Simulation summary

Fe₅O₂F₈ [P2₁] / r2SCAN+U / shear modulus 42.1 GPa / Young's modulus 113 GPa / Poisson ratio 0.34 / density 4.38 g/cm³ / hydrostatic bulk modulus 119 GPa / universal anisotropy index 1.3
Ag₂AsPSe₄ [P1] / r2SCAN+rVV10 / shear modulus 9.0 GPa / Young's modulus 23.8 GPa / Poisson ratio 0.32 / density 5.17 g/cm³ / hydrostatic bulk modulus 19.3 GPa / universal anisotropy index 5.7
Sc6AsS3 [P21/m] / DFT (r2SCAN) / shear modulus 49.4 GPa / Young's modulus 125 GPa / Poisson ratio 0.26 / density 3.72 g/cm³ / hydrostatic bulk modulus 87.2 GPa / universal anisotropy index 0.34
TaZrN₃ [Ibca] / DFT (r2SCAN) / shear modulus 125 GPa / Young's modulus 321 GPa
SnBiP [C2/m] / r2SCAN+rVV10 / shear modulus 17.1 GPa / Young's modulus 46.3 GPa / Poisson ratio 0.35 / density 7.39 g/cm³ / hydrostatic bulk modulus 51.1 GPa / universal anisotropy index 4.9
CuNi₆Zr₂ [C2/m] / DFT (r2SCAN) / shear modulus 78 GPa / Young's modulus 206 GPa
Sn₅MgBiLi₅O₁₆ [C222₁] / DFT (r2SCAN) / shear modulus 59 GPa / Young's modulus 145 GPa
Sc₂SrO₂ [I4/mmm] / r2SCAN+rVV10 / shear modulus 26 GPa / Young's modulus 65 GPa
YSbF₈ [P2₁/m] / DFT (r2SCAN) / shear modulus 23.4 GPa / Young's modulus 60.1 GPa / Poisson ratio 0.28 / density 4.45 g/cm³ / hydrostatic bulk modulus 44.2 GPa / universal anisotropy index 0.31
InCo₄Ge₃ [R3] / DFT (r2SCAN) / shear modulus 70 GPa / Young's modulus 183 GPa
Sc₂CaO₄ [Cmcm] / DFT (r2SCAN) / shear modulus 89.9 GPa / Young's modulus 228 GPa / Poisson ratio 0.27 / density 3.89 g/cm³ / hydrostatic bulk modulus 161 GPa / universal anisotropy index 0.42 [measured: Sc2CaO4 (Pnma): density = 3.89 g/cm³]
CoSrNaH₆ [F-43m] / DFT (r2SCAN) / shear modulus 27.6 GPa / Young's modulus 68.0 GPa / Poisson ratio 0.23 / density 3.09 g/cm³ / hydrostatic bulk modulus 42.4 GPa / universal anisotropy index 0.01
ZrTi5 [C2/c] / DFT (r2SCAN) / shear modulus 55.9 GPa / Young's modulus 142 GPa / Poisson ratio 0.27 / density 5.03 g/cm³ / hydrostatic bulk modulus 99.8 GPa / universal anisotropy index 0.24
SmNi4Sn2 [I4/mcm] / DFT (r2SCAN) / shear modulus 34.2 GPa / Young's modulus 94.7 GPa / Poisson ratio 0.38 / density 9.10 g/cm³ / hydrostatic bulk modulus 136 GPa / universal anisotropy index 4.1
MnSi₃₁B₁₆P₁₆ [C2] / DFT (r2SCAN) / shear modulus 95 GPa / Young's modulus 227 GPa
ScAl2B28 [P1] / DFT (r2SCAN) / shear modulus 198 GPa / Young's modulus 443 GPa / Poisson ratio 0.12 / density 2.73 g/cm³ / hydrostatic bulk modulus 193 GPa / universal anisotropy index 0.13
SnAlMo₃Nb₃ [R3] / r2SCAN+rVV10 / shear modulus 97 GPa / Young's modulus 251 GPa
Al₃GaLiAs₃Se₂ [Imm2] / DFT (r2SCAN) / shear modulus 32 GPa / Young's modulus 80 GPa
Hg₂Ti₄C₃ [P-3m1] / DFT (r2SCAN) / shear modulus 69 GPa / Young's modulus 179 GPa
PdCa₂Ge [Amm2] / DFT (r2SCAN) / shear modulus 15.3 GPa / Young's modulus 41.4 GPa / Poisson ratio 0.35 / density 4.28 g/cm³ / hydrostatic bulk modulus 44.9 GPa / universal anisotropy index 1.2
GaTa₅ [Cmmm] / DFT (r2SCAN) / shear modulus 65.0 GPa / Young's modulus 175 GPa / Poisson ratio 0.35 / density 15.4 g/cm³ / hydrostatic bulk modulus 193 GPa / universal anisotropy index 0.67
C₁₀H₇BrClNO [P-1] / r2SCAN+rVV10 / shear modulus 6.1 GPa / Young's modulus 15.5 GPa / Poisson ratio 0.28 / density 1.91 g/cm³ / hydrostatic bulk modulus 11.4 GPa / universal anisotropy index 4.3
MoVTi₄C₃N₃ [R3m] / DFT (r2SCAN) / shear modulus 219 GPa / Young's modulus 529 GPa
GaVHf [P4/nmm] / DFT (r2SCAN) / shear modulus 56.7 GPa / Young's modulus 149 GPa / Poisson ratio 0.31 / density 9.82 g/cm³ / hydrostatic bulk modulus 131 GPa / universal anisotropy index 8.9